r²SCAN run on Sr2TmNbO6 [Imm2] finished: first-neighbor distance r(Nb–O) = 1.95 Å, first-neighbor distance r(Tm–O) = 2.13 Å, first-neighbor distance r(Sr–O) = 2.68 Å
PBEsol run on MnFe4 [#12], +1.2% equibiaxial strain in (001) finished: magnetic moment = 1.87 μB/atom
r²SCAN run on Ca2RhGa2 [#12] finished: number of 4d electrons per rhodium atom in filled states = 8.6, occupied Rh 4d band center relative to the Fermi level = -2.34 eV, number of 4s electrons per gallium atom in filled states = 1.4, occupied Ga 4s band center relative to the Fermi level = -6.28 eV, number of 4p electrons per gallium atom in filled states = 2.6, occupied Ga 4p band center relative to the Fermi level = -2.05 eV
MACE-MPA-0 (machine-learned potential) run on Zr4N3 [#160], -1.6% equibiaxial strain in (0001) finished: mean atomic volume = 13.8 Å³/atom
r²SCAN run on ScTiAl4 [F-43m] finished: lowest optical phonon frequency at Γ (imaginary shown as negative) = 153.6 cm^-1
r²SCAN run on PtSi2 [#58] finished: unit-cell parameter a = 5.629 Å, length of lattice vector b = 6.045 Å, c lattice constant = 2.816 Å, density ρ = 8.707 g/cm^3, mean nearest-neighbour distance = 2.391 Å
r²SCAN run on W5Mo7 [#10] finished: elastic tensor component C46 = 21.9 GPa
r2SCAN+rVV10 run on TlBe2NpCl8 [#148] finished: hole effective mass along c = 35 m_e
r²SCAN run on CaBi2O4 [#12] finished: mean on-site interatomic force constant (IFC) for Ca = 133 N/m, mean on-site interatomic force constant (IFC) for Bi = 222 N/m, mean on-site interatomic force constant (IFC) for O = 135 N/m
r2SCAN+U run on Sr3CuFe2O9 [#164] finished: interband contribution to ε2 at 0.5 eV = 13, interband contribution to ε2 at 0.75 eV = 7.5, interband contribution to ε2 at 1 eV = 6.6, interband contribution to ε2 at 1.25 eV = 6.9, interband contribution to ε2 at 1.5 eV = 5.1, interband contribution to ε2 at 2 eV = 3.8
r2SCAN shifted to the HSE06 gap run on Li4CeSm3S8 [#166] (remark: 4f levels left out) finished: calculated E_onset − Eg = 0.45 eV, threshold energy for direct absorption of 10 per micrometer = 5.16 eV, α at 589 nm (direct transitions only) = 0.00 per μm, photovoltaic efficiency limit of a 0.5 μm film from direct optical transitions = 6.1 %
r²SCAN run on ScZr2Sn2 [P4/mbm] finished: number of 5p electrons per tin atom in filled states = 3.0, occupied Sn 5p band center relative to the Fermi level = -2.71 eV
PBEsol run on Sb3Al2AsN2P2 [#8] (remark: doubtful: the result may have an error that comes from the set-up or the analysis) finished: average Sb-site bond length (first coordination sphere) = 2.558 Å
r²SCAN run on V8Zn [#139] finished: mean atomic volume = 13.5 Å³/atom
r²SCAN run on Ba2MgB2S6 [#12] finished: rigidity modulus = 18.7 GPa, Young's modulus = 49.3 GPa, ν = 0.32, density ρ = 3.41 g/cm^3, B = 41.3 GPa, universal anisotropy factor AU = 5.3
r2SCAN+rVV10 run on C10H5BrO3 [#2] finished: elastic tensor component C11 = 32.0 GPa, elastic tensor component C12 = 8.8 GPa, elastic tensor component C13 = 11.1 GPa, elastic tensor component C22 = 19.1 GPa, elastic tensor component C23 = 8.4 GPa, elastic tensor component C33 = 40.9 GPa
r²SCAN run on Ba2MgF6 [#139] finished: CBM effective mass = 0.68 m_e
WC run on LuHfTi2N4 [#10] (remark: doubtful: it includes the strain energy of another functional's geometry) finished: formation energy per atom = -2.13 eV per atom
HSE06 run on K2CdSbH [P21/m], (010) surface, 9.6 Å film finished: film thickness (nucleus to nucleus) = 7.729 Å, shortest interatomic distance = 1.875 Å
PBEsol run on Ca3InO [P63/mmc] finished: elastic constant C33 = 111.7 GPa, elastic constant C44 = 4.32 GPa, VRH Poisson's ratio = 0.337
r2SCAN+U run on MnFeSbO6 [#102], evaluated at temperature T = 600 K finished: lattice thermal conductivity κL in the a direction = 10 W/m·K, κ_lat (b axis) = 10 W/m·K, lattice thermal conductivity along the c axis = 12 W/m·K
r²SCAN run on Au3InGe [#11] finished: DOS(EF) (with SOC) = 0.36 per eV per atom
HSE06 + spin-orbit coupling run on SrLa2Ta2N6 [#139] finished: intrinsic electrical conductivity divided by the relaxation time at 600 K = 0.0030 ×10¹⁸ per Ω m s, intrinsic electrical conductivity divided by the relaxation time at 900 K = 0.077 ×10¹⁸ per Ω m s
r2SCAN with HSE06 band edges run on M-type LuTaO4 [C2/c], interstitial Lu, in the growth that favours it most finished: formation energy for EF in the middle of the band gap = 2.52 eV
r2SCAN + spin-orbit coupling run on CdBeSe2 [#8], hole transport finished: 900 K Seebeck coefficient when doped to 1e+18 carriers per cubic centimeter = 645 uV/K, 900 K Seebeck coefficient when doped to 1e+19 carriers per cubic centimeter = 447 uV/K, 900 K Seebeck coefficient when doped to 1e+20 carriers per cubic centimeter = 257 uV/K, 900 K Seebeck coefficient when doped to 1e+21 carriers per cubic centimeter = 103 uV/K
HSE06 run on Cd2Hg2ZnSe5 [I-4m2] finished: unit-cell parameter a = 4.280 Å, c lattice constant = 30.54 Å, density ρ = 6.448 g/cm^3, mean nearest-neighbour distance = 2.614 Å, d_min(Zn–first shell) = 2.509 Å, maximum first-shell Zn–neighbour separation r_max = 2.509 Å
r2SCAN+U run on BiFeO4 [#109] finished: first-neighbor distance r(Fe–O) = 2.00 Å, first-neighbor distance r(Bi–O) = 2.09 Å
r²SCAN run on ZrNb3(PO4)6 [#146] (remark: has imaginary modes) finished: minimum phonon frequency (negative if imaginary) = -201 cm^-1
r²SCAN run on SrCaRh2Zn [#44] finished: elastic tensor component C44 = 21.7 GPa, elastic tensor component C55 = 26.7 GPa, elastic tensor component C66 = 41.2 GPa
r2SCAN+rVV10 run on BaIrNiGa [#160] finished: basal-plane resistivity scaling figure of merit (ρ0λ) = 28.06 10⁻¹⁶ Ω m², ρ0λ along c = 93.59 10⁻¹⁶ Ω m²
r2SCAN + spin-orbit coupling run on Cu2Al2Te3Se [#5] finished: intrinsic σ/τ along the most conductive axis at 900 K = 0.0010 ×10¹⁸ per Ω m s, electrical conductivity divided by relaxation time (undoped, second-best conducting axis, 900 K) = 0.0010 ×10¹⁸ per Ω m s, relaxation-time-normalized conductivity at 900 K (undoped, third-highest principal value) = 0.00090 ×10¹⁸ per Ω m s
r2SCAN+U run on GdTi0.75Cr0.25O3 [#62], statistically disordered mixed crystal finished: mean atomic volume = 11.7 Å³/atom